Compound	Symmetry	System	Functional	Intrinsic (undoped) thermoelectric power at room temperature [μV K⁻¹]
RbLiCd2Bi2 intermetallic	P-3m1	temperature: 300	a constant relaxation time in PBEsol with spin-orbit coupling	-55